{"formula": "BaSrFe4O8", "sg": "P-31m, no. 162", "xc": "r²SCAN+U", "phonon contribution to the entropy (T = 50 K) [J/(mol K)]": 34, "phonon contribution to the entropy (T = 100 K) [J/(mol K)]": 105, "phonon contribution to the entropy (T = 200 K) [J/(mol K)]": 234, "phonon contribution to the entropy (T = 298 K) [J/(mol K)]": 335, "phonon contribution to the entropy (T = 600 K) [J/(mol K)]": 547, "phonon contribution to the entropy (T = 1000 K) [J/(mol K)]": 718}
{"formula": "TlBSe3", "sg": "Cc, no. 9", "xc": "r²SCAN", "phonon contribution to the entropy (T = 50 K) [J/(mol K)]": 51.5, "phonon contribution to the entropy (T = 100 K) [J/(mol K)]": 97.0, "phonon contribution to the entropy (T = 200 K) [J/(mol K)]": 158.5, "phonon contribution to the entropy (T = 298 K) [J/(mol K)]": 200.0, "phonon contribution to the entropy (T = 600 K) [J/(mol K)]": 281.0, "phonon contribution to the entropy (T = 1000 K) [J/(mol K)]": 343.0}
{"formula": "Na3AgS2", "sg": "Ibam", "xc": "r²SCAN", "phonon contribution to the entropy (T = 50 K) [J/(mol K)]": 27.6, "phonon contribution to the entropy (T = 100 K) [J/(mol K)]": 75.6, "phonon contribution to the entropy (T = 200 K) [J/(mol K)]": 154.8, "phonon contribution to the entropy (T = 298 K) [J/(mol K)]": 208.8, "phonon contribution to the entropy (T = 600 K) [J/(mol K)]": 310.2, "phonon contribution to the entropy (T = 1000 K) [J/(mol K)]": 385.8}
{"formula": "KCoPO4·H2O", "sg": "Pc", "xc": "r²SCAN+U", "phonon contribution to the entropy (T = 50 K) [J/(mol K)]": 12, "phonon contribution to the entropy (T = 100 K) [J/(mol K)]": 47, "phonon contribution to the entropy (T = 200 K) [J/(mol K)]": 117, "phonon contribution to the entropy (T = 298 K) [J/(mol K)]": 173, "phonon contribution to the entropy (T = 600 K) [J/(mol K)]": 300, "phonon contribution to the entropy (T = 1000 K) [J/(mol K)]": 409}
{"formula": "SrAgF4", "sg": "C2/m, no. 12", "xc": "r²SCAN", "phonon contribution to the entropy (T = 50 K) [J/(mol K)]": 18.0, "phonon contribution to the entropy (T = 100 K) [J/(mol K)]": 55.2, "phonon contribution to the entropy (T = 200 K) [J/(mol K)]": 123.6, "phonon contribution to the entropy (T = 298 K) [J/(mol K)]": 174.6, "phonon contribution to the entropy (T = 600 K) [J/(mol K)]": 273.0, "phonon contribution to the entropy (T = 1000 K) [J/(mol K)]": 348.0}
{"formula": "K2Mn(SO4)2·2H2O", "sg": "P-1", "xc": "r²SCAN+U", "phonon contribution to the entropy (T = 50 K) [J/(mol K)]": 34, "phonon contribution to the entropy (T = 100 K) [J/(mol K)]": 110, "phonon contribution to the entropy (T = 200 K) [J/(mol K)]": 243, "phonon contribution to the entropy (T = 298 K) [J/(mol K)]": 348, "phonon contribution to the entropy (T = 600 K) [J/(mol K)]": 581, "phonon contribution to the entropy (T = 1000 K) [J/(mol K)]": 787}
{"formula": "Tl2P2S6", "sg": "Immm", "xc": "r²SCAN", "phonon contribution to the entropy (T = 50 K) [J/(mol K)]": 92, "phonon contribution to the entropy (T = 100 K) [J/(mol K)]": 176, "phonon contribution to the entropy (T = 200 K) [J/(mol K)]": 294, "phonon contribution to the entropy (T = 298 K) [J/(mol K)]": 376, "phonon contribution to the entropy (T = 600 K) [J/(mol K)]": 537, "phonon contribution to the entropy (T = 1000 K) [J/(mol K)]": 661}
{"formula": "Zr2S", "sg": "Pnnm", "xc": "r²SCAN", "phonon contribution to the entropy (T = 50 K) [J/(mol K)]": 4.8, "phonon contribution to the entropy (T = 100 K) [J/(mol K)]": 22.8, "phonon contribution to the entropy (T = 200 K) [J/(mol K)]": 59.1, "phonon contribution to the entropy (T = 298 K) [J/(mol K)]": 85.2, "phonon contribution to the entropy (T = 600 K) [J/(mol K)]": 135.3, "phonon contribution to the entropy (T = 1000 K) [J/(mol K)]": 172.8}
{"formula": "BaSrGeO4", "sg": "P212121, no. 19", "xc": "r²SCAN", "phonon contribution to the entropy (T = 50 K) [J/(mol K)]": 18.2, "phonon contribution to the entropy (T = 100 K) [J/(mol K)]": 59.5, "phonon contribution to the entropy (T = 200 K) [J/(mol K)]": 130.2, "phonon contribution to the entropy (T = 298 K) [J/(mol K)]": 182.7, "phonon contribution to the entropy (T = 600 K) [J/(mol K)]": 290.5, "phonon contribution to the entropy (T = 1000 K) [J/(mol K)]": 376.6}
{"formula": "Na3Sc(BO3)2", "sg": "P21/c, no. 14", "xc": "r²SCAN", "phonon contribution to the entropy (T = 50 K) [J/(mol K)]": 14, "phonon contribution to the entropy (T = 100 K) [J/(mol K)]": 60, "phonon contribution to the entropy (T = 200 K) [J/(mol K)]": 155, "phonon contribution to the entropy (T = 298 K) [J/(mol K)]": 230, "phonon contribution to the entropy (T = 600 K) [J/(mol K)]": 397, "phonon contribution to the entropy (T = 1000 K) [J/(mol K)]": 536}
{"formula": "Ba3YFe2O9", "sg": "P3m1, no. 156", "xc": "r²SCAN+U", "phonon contribution to the entropy (T = 50 K) [J/(mol K)]": 33, "phonon contribution to the entropy (T = 100 K) [J/(mol K)]": 106, "phonon contribution to the entropy (T = 200 K) [J/(mol K)]": 246, "phonon contribution to the entropy (T = 298 K) [J/(mol K)]": 360, "phonon contribution to the entropy (T = 600 K) [J/(mol K)]": 594, "phonon contribution to the entropy (T = 1000 K) [J/(mol K)]": 778}
{"formula": "double perovskite Ca2CoReO6", "xc": "r²SCAN+U", "phonon contribution to the entropy (T = 50 K) [J/(mol K)]": 10, "phonon contribution to the entropy (T = 100 K) [J/(mol K)]": 46, "phonon contribution to the entropy (T = 200 K) [J/(mol K)]": 131, "phonon contribution to the entropy (T = 298 K) [J/(mol K)]": 203, "phonon contribution to the entropy (T = 600 K) [J/(mol K)]": 356, "phonon contribution to the entropy (T = 1000 K) [J/(mol K)]": 478}
{"formula": "SrAl4S7", "sg": "Pmn21, no. 31", "xc": "r²SCAN", "phonon contribution to the entropy (T = 50 K) [J/(mol K)]": 35, "phonon contribution to the entropy (T = 100 K) [J/(mol K)]": 102, "phonon contribution to the entropy (T = 200 K) [J/(mol K)]": 223, "phonon contribution to the entropy (T = 298 K) [J/(mol K)]": 318, "phonon contribution to the entropy (T = 600 K) [J/(mol K)]": 509, "phonon contribution to the entropy (T = 1000 K) [J/(mol K)]": 658}
{"formula": "CaMgIn4S8", "sg": "R3m, no. 160", "xc": "r²SCAN", "phonon contribution to the entropy (T = 50 K) [J/(mol K)]": 53, "phonon contribution to the entropy (T = 100 K) [J/(mol K)]": 148, "phonon contribution to the entropy (T = 200 K) [J/(mol K)]": 321, "phonon contribution to the entropy (T = 298 K) [J/(mol K)]": 442, "phonon contribution to the entropy (T = 600 K) [J/(mol K)]": 676, "phonon contribution to the entropy (T = 1000 K) [J/(mol K)]": 851}
{"formula": "Mg3(BO3)2", "sg": "Pnnm, no. 58", "xc": "r²SCAN", "phonon contribution to the entropy (T = 50 K) [J/(mol K)]": 2, "phonon contribution to the entropy (T = 100 K) [J/(mol K)]": 18, "phonon contribution to the entropy (T = 200 K) [J/(mol K)]": 76, "phonon contribution to the entropy (T = 298 K) [J/(mol K)]": 135, "phonon contribution to the entropy (T = 600 K) [J/(mol K)]": 278, "phonon contribution to the entropy (T = 1000 K) [J/(mol K)]": 405}
{"formula": "LaMn2Ge2", "sg": "I4/mmm", "xc": "r²SCAN", "phonon contribution to the entropy (T = 50 K) [J/(mol K)]": 17.0, "phonon contribution to the entropy (T = 100 K) [J/(mol K)]": 59.0, "phonon contribution to the entropy (T = 200 K) [J/(mol K)]": 128.0, "phonon contribution to the entropy (T = 298 K) [J/(mol K)]": 174.0, "phonon contribution to the entropy (T = 600 K) [J/(mol K)]": 258.5, "phonon contribution to the entropy (T = 1000 K) [J/(mol K)]": 322.0}
{"formula": "CsMnAs", "sg": "P4/nmm, no. 129", "xc": "r²SCAN+rVV10", "phonon contribution to the entropy (T = 50 K) [J/(mol K)]": 20.4, "phonon contribution to the entropy (T = 100 K) [J/(mol K)]": 51.9, "phonon contribution to the entropy (T = 200 K) [J/(mol K)]": 96.3, "phonon contribution to the entropy (T = 298 K) [J/(mol K)]": 124.8, "phonon contribution to the entropy (T = 600 K) [J/(mol K)]": 176.1, "phonon contribution to the entropy (T = 1000 K) [J/(mol K)]": 213.9}
{"formula": "Sr3GaP3", "sg": "Cmce", "xc": "r²SCAN+rVV10", "phonon contribution to the entropy (T = 50 K) [J/(mol K)]": 25.2, "phonon contribution to the entropy (T = 100 K) [J/(mol K)]": 81.9, "phonon contribution to the entropy (T = 200 K) [J/(mol K)]": 174.3, "phonon contribution to the entropy (T = 298 K) [J/(mol K)]": 238.0, "phonon contribution to the entropy (T = 600 K) [J/(mol K)]": 355.6, "phonon contribution to the entropy (T = 1000 K) [J/(mol K)]": 443.8}
{"formula": "Ag2SnSeS2", "sg": "Cmc21", "xc": "r²SCAN+rVV10", "phonon contribution to the entropy (T = 50 K) [J/(mol K)]": 62.4, "phonon contribution to the entropy (T = 100 K) [J/(mol K)]": 119.4, "phonon contribution to the entropy (T = 200 K) [J/(mol K)]": 201.6, "phonon contribution to the entropy (T = 298 K) [J/(mol K)]": 256.2, "phonon contribution to the entropy (T = 600 K) [J/(mol K)]": 357.0, "phonon contribution to the entropy (T = 1000 K) [J/(mol K)]": 432.6}
{"formula": "BaIrIn4", "sg": "Pmma, no. 51", "xc": "r²SCAN", "phonon contribution to the entropy (T = 50 K) [J/(mol K)]": 48.0, "phonon contribution to the entropy (T = 100 K) [J/(mol K)]": 120.6, "phonon contribution to the entropy (T = 200 K) [J/(mol K)]": 214.2, "phonon contribution to the entropy (T = 298 K) [J/(mol K)]": 271.8, "phonon contribution to the entropy (T = 600 K) [J/(mol K)]": 375.0, "phonon contribution to the entropy (T = 1000 K) [J/(mol K)]": 451.2}
{"formula": "Mg2GeS4", "sg": "Pnma, no. 62", "xc": "r²SCAN", "phonon contribution to the entropy (T = 50 K) [J/(mol K)]": 11.9, "phonon contribution to the entropy (T = 100 K) [J/(mol K)]": 47.6, "phonon contribution to the entropy (T = 200 K) [J/(mol K)]": 123.9, "phonon contribution to the entropy (T = 298 K) [J/(mol K)]": 182.0, "phonon contribution to the entropy (T = 600 K) [J/(mol K)]": 296.1, "phonon contribution to the entropy (T = 1000 K) [J/(mol K)]": 383.6}
{"formula": "CsAgTeS3", "sg": "P21/c", "xc": "r²SCAN+rVV10", "phonon contribution to the entropy (T = 50 K) [J/(mol K)]": 50.4, "phonon contribution to the entropy (T = 100 K) [J/(mol K)]": 109.8, "phonon contribution to the entropy (T = 200 K) [J/(mol K)]": 192.0, "phonon contribution to the entropy (T = 298 K) [J/(mol K)]": 247.2, "phonon contribution to the entropy (T = 600 K) [J/(mol K)]": 348.0, "phonon contribution to the entropy (T = 1000 K) [J/(mol K)]": 424.2}
{"formula": "SrZnOS", "sg": "P63mc, no. 186", "xc": "r²SCAN", "phonon contribution to the entropy (T = 50 K) [J/(mol K)]": 11.6, "phonon contribution to the entropy (T = 100 K) [J/(mol K)]": 37.2, "phonon contribution to the entropy (T = 200 K) [J/(mol K)]": 82.4, "phonon contribution to the entropy (T = 298 K) [J/(mol K)]": 116.0, "phonon contribution to the entropy (T = 600 K) [J/(mol K)]": 180.8, "phonon contribution to the entropy (T = 1000 K) [J/(mol K)]": 230.8}
{"formula": "MgGaCrS4", "sg": "Imma", "xc": "r²SCAN", "phonon contribution to the entropy (T = 50 K) [J/(mol K)]": 10.5, "phonon contribution to the entropy (T = 100 K) [J/(mol K)]": 43.4, "phonon contribution to the entropy (T = 200 K) [J/(mol K)]": 118.3, "phonon contribution to the entropy (T = 298 K) [J/(mol K)]": 176.4, "phonon contribution to the entropy (T = 600 K) [J/(mol K)]": 290.5, "phonon contribution to the entropy (T = 1000 K) [J/(mol K)]": 378.0}